r²SCAN+rVV10 predicts that Cs2NaIrI6 (space group Fm-3m, no. 225) has a density of 5.33 g/cm³, an energy above competing phases of 58 meV/atom and a cohesive energy of 2.94 eV/atom.
r2SCAN meta-GGA predicts that Fe3Ni (space group R-3m) has a density of 8.16 g/cm³, an energy above competing phases of 20 meV/atom, a cohesive energy of 4.71 eV/atom and a states at Fermi level of 0.52 per eV per atom.
r²SCAN+U+rVV10 predicts that spinel Li2MnCl4 has a density of 2.46 g/cm³ and an energy above competing phases of 29 meV/atom.
r²SCAN+rVV10 gives SrSnAs2 (space group R-3m, no. 166) a density of 5.65 g/cm³, an energy above competing phases of 172 meV/atom, a cohesive energy of 3.48 eV/atom and a states at Fermi level of 0.19 per eV per atom.
r²SCAN+rVV10 predicts that Zr8CuCd (space group P4/mmm, no. 123) has a density of 7.02 g/cm³, an energy above competing phases of 27 meV/atom, a cohesive energy of 5.38 eV/atom and a states at Fermi level of 0.86 per eV per atom.
Experiment gives Zr4Al3 (P6/mmm) a density of 5.3 g/cm³ (theoretical density). r2SCAN meta-GGA gives Zr4Al3 (space group P6/mmm) a density of 5.36 g/cm³, an energy above competing phases of -41 meV/atom, a cohesive energy of 5.30 eV/atom and a states at Fermi level of 0.47 per eV per atom.
r2SCAN meta-GGA gives Ba2Fe5O10 (space group R-3m, no. 166) a density of 5.36 g/cm³, an energy above competing phases of 110 meV/atom and a cohesive energy of 5.23 eV/atom.
r2SCAN meta-GGA gives VRuP2 (space group P-3m1) a density of 6.40 g/cm³, an energy above competing phases of 153 meV/atom, a cohesive energy of 5.07 eV/atom and a states at Fermi level of 0.59 per eV per atom.
r2SCAN meta-GGA predicts that NaVAs (space group P4/nmm, no. 129) has a density of 4.27 g/cm³, an energy above competing phases of 9 meV/atom, a cohesive energy of 3.45 eV/atom and a states at Fermi level of 0.02 per eV per atom.
DFT (PBEsol) predicts that TaMoC2 (space group P-3m1, no. 164) has a density of 11.50 g/cm³, a mean distance to the nearest neighbour of 2.216 Å, a lattice constant a of 2.974 Å, a lattice constant c of 5.673 Å and a mean distance from the Mo site to its 6 nearest neighbours of 2.204 Å.
r2SCAN meta-GGA predicts that TiTa2B6 (space group P6/mmm, no. 191) has a density of 9.83 g/cm³, an energy above competing phases of 29 meV/atom, a cohesive energy of 7.26 eV/atom and a states at Fermi level of 0.24 per eV per atom.
r²SCAN+U gives Ca2CrOsO6 (space group P21/m) a density of 6.21 g/cm³ and an energy above competing phases of 26 meV/atom.